Formula  Space group  Case  Method  Remark  Result
SnMgHo (101)  I4/mmm, No. 139  half a layer of Mg termination above Ho  DFT-r2SCAN  -  vertical relaxation of surface magnesium (negative towards the centre of the slab) 0.00 Å
Pbcn AlTaO$_4$ (010) covered by Im$\bar{3}$m Mo (110)  -  -  r²SCAN+rVV10  -  minimum distance across the interface d$_{min}$ 2.34 Å; interface dipole (ID) 1.47 eV
IrTaTe$_4$  Cm, No. 8  -  r²SCAN+rVV10  -  C44 36.0 GPa; C55 9.4 GPa; C66 21.1 GPa; C15 1.8 GPa; C25 -4.1 GPa; C35 -21.9 GPa
MnIr3  Pmmn  -  r²SCAN + spin-orbit coupling  -  magnetocrystalline anisotropy energy per unit volume 11.4 MJ/m³; magnetocrystalline anisotropy (MCA) 4.0 meV per magnetic atom
Al$_9$Co$_2$Sr  P6/mmm, No. 191  -  DFT-r2SCAN  -  superconducting transition temperature for μ* = 0.10 0.00 K; superconducting transition temperature for μ* = 0.16 0.00 K
TaTi$_7$N$_8$  Fm$\bar{3}$m, No. 225  -  DFT-r2SCAN  -  shear modulus μ 198 GPa; modulus of elasticity 488 GPa; Poisson ratio (ν) 0.23; theoretical density 6.76 g cm⁻³; B 303 GPa; A$_U$ 0.18
Sc6CO3N2  C2/m  -  DFT-r2SCAN  -  C44 138 GPa; C55 138 GPa; C66 147 GPa; C15 1.0 GPa; C25 -1.4 GPa; C35 0.1 GPa
AlAu$_2$MgCa  I$\bar{4}$m2, No. 119  -  DFT-r2SCAN  -  DOS at the Fermi level (SOC included) 0.48 per eV per atom
Sn$_4$NbHf  I4/mcm, No. 140  -  DFT-r2SCAN  -  imaginary part of the dielectric constant due to interband transitions at 0.5 eV 39; imaginary part of the dielectric constant due to interband transitions at 0.75 eV 32; imaginary part of the dielectric constant due to interband transitions at 1 eV 36; imaginary part of the dielectric constant due to interband transitions at 1.25 eV 34; imaginary part of the dielectric constant due to interband transitions at 1.5 eV 29; imaginary part of the dielectric constant due to interband transitions at 2 eV 23
Cr$_3$TlS$_5$  C2/m, No. 12  -  DFT-r2SCAN  -  mean Tl on-site force constant 21 N/m; mean Cr on-site force constant 183 N/m; mean S on-site force constant 140 N/m
MoSeS  P-6m2  -  r²SCAN+rVV10 and r²SCAN  -  hole Fröhlich coupling constant 0.023; polaron binding energy for holes 0.88 meV; effective mass of the hole polaron 0.82 m0
FePt2Cu  P4/mmm  double counting: fixed, kelvin: 600  PBEsol+DMFT at 600 K with a fixed double counting, paramagnetic  -  paramagnetic DMFT band gap 0.0 eV; largest long-lived local moment of the paramagnet along a single axis from dynamical mean-field theory 2.90 μ_B; largest DMFT instantaneous on-site magnetic moment (z component) 3.00 μ_B
In$_6$Au$_{12}$Ca  R$\bar{3}$, No. 148  -  DFT-r2SCAN  -  bulk resistivity times mean free path along the axis where the product is largest 19.2 ×10⁻¹⁶ Ω m²
K2YGaI6  R3  -  r²SCAN+rVV10  -  formation enthalpy -1.36 eV per atom
LaSe/β-Ga$_2$O$_3$ (001) stack  -  -  DFT-r2SCAN  -  specific interfacial energy -1.51 J/m^2
SnCa$_5$Te$_6$  C2/m, No. 12  -  r²SCAN+rVV10  -  centre of gravity of the occupied Te 5p states with respect to the top of the valence band -1.82 eV
Bi$_3$SnLa  Pbcm, No. 57  -  r²SCAN+rVV10  -  La-5d N(E$_F$) per eV per La atom 0.29; La-4f N(E$_F$) per eV per La atom 0.086; Sn-5s N(E$_F$) per eV per Sn atom 0.046; Sn-5p N(E$_F$) per eV per Sn atom 0.24; Bi-6s N(E$_F$) per eV per Bi atom 0.024; Bi-6p N(E$_F$) per eV per Bi atom 0.36
C$_2$H$_6$Cl$_2$STe  P2$_1$, No. 4  -  DFT-PBEsol  -  theoretical lowest direct band-gap energy E$_{dir}$ 2.295 eV
β-MoO$_3$  -  -  DFT-r2SCAN  -  Bader volume averaged over Mo sites 9.1 Å3; Bader volume averaged over O sites 14.8 Å3
P4$_2$/mmc PtS (100) covered by R$\bar{3}$m Bi$_2$Se$_3$ (0001)  -  -  r²SCAN+rVV10  -  separation work 0.80 J/m^2; minimum distance across the interface d$_{min}$ 2.59 Å
Ni13Pt2  P-1  interstitial H  DFT-r2SCAN  -  binding energy of a single interstitial H atom 0.02 eV; ΔV on adding one H atom 1.8 Å3; change in total magnetization of the cell upon insertion of one H atom -0.29 μ_B; loss of net moment upon insertion of a single hydrogen atom 0.29 μ_B
ZnNaP  P4/nmm, No. 129  small hole polaron  DFT-r2SCAN  no self-trapped carrier was found  self-trapping energy E$_{ST}$ 0.00 eV
Ga$_3$PdMg$_4$  Pmm2, No. 25  -  DFT-r2SCAN  -  spectral extent of optical hyperbolicity 0.00 eV; ⟨ε$_2$^inter⟩ (800–2500 nm) 43
W$_2$Y$_2$O$_9$  Pbcn, No. 60  -  r²SCAN shifted to the HSE06 gap  -  a-axis refractive index at 589 nm 2.21; b-axis refractive index at 589 nm 2.19; c-axis refractive index at 589 nm 2.12
Ba3Pa2As2O5  I4/mmm  -  DFT-r2SCAN  -  number of 4s electrons per arsenic atom in filled states 1.7; centre of gravity of the occupied As 4s states with respect to the top of the valence band -9.15 eV; number of 4p electrons per arsenic atom in filled states 4.4; centre of gravity of the occupied As 4p states with respect to the top of the valence band -1.16 eV; number of 2p electrons per oxygen atom in filled states 4.7; centre of gravity of the occupied O 2p states with respect to the top of the valence band -4.57 eV
SrLaCu2  R3m  -  r²SCAN+rVV10  -  theoretical energy gap 0.00 eV
Ga$_{10}$NiCe$_2$ (107)  I4/mmm, No. 139  Ga termination above 2 Ga  DFT-r2SCAN  -  WF 4.30 eV
Ag2GeS3  Cmc21  S on Ge's site  DFT-HSE06  further charges may be stable  charge-state transition level (-1/0) referenced to the VBM 0.89 eV; charge-state transition level (-1/0) under the CBM 0.74 eV; charge-state transition level (-2/-1) referenced to the VBM 1.55 eV; charge-state transition level (-2/-1) under the CBM 0.08 eV
SnMgBaAs$_2$  Cc, No. 9  K$_\text{Ba}$ defect, 1 in 6  DFT-r2SCAN  doubtful: it includes the strain energy of another functional's geometry  substitution energy E$_{sub}$ 1.33 eV
Cd$_4$MgS$_3$Se$_2$  R3m, No. 160  -  DFT-r2SCAN  -  theoretical density 4.604 g cm⁻³; mean nearest-neighbor separation 2.554 Å; unit-cell parameter a 4.204 Å; c-axis length 51.46 Å; mean distance between the magnesium site and the 4 closest atoms 2.565 Å
SnBaSeS  P6$_3$mc, No. 186  -  r²SCAN+rVV10  elastically unstable  theoretical density 4.61 g cm⁻³
ZrBa$_4$N$_4$  P$\bar{1}$, No. 2  free holes  r²SCAN + spin-orbit coupling  The undoped crystal's own electrons and holes change the coefficient by 10 μV/K or more up to 10¹⁸ per cm³ at 900 K, and the second set's often at heavier doping and lower temperature too. Those values hang on the gap, and on giving electrons and holes the same relaxation time. r2SCAN usually makes a gap too narrow  thermoelectric power at 900 K and a carrier density of 1e+18 cm⁻³ 690 μV K⁻¹; thermoelectric power at 900 K and a carrier density of 1e+19 cm⁻³ 523 μV K⁻¹; thermoelectric power at 900 K and a carrier density of 1e+20 cm⁻³ 327 μV K⁻¹; thermoelectric power at 900 K and a carrier density of 1e+21 cm⁻³ 144 μV K⁻¹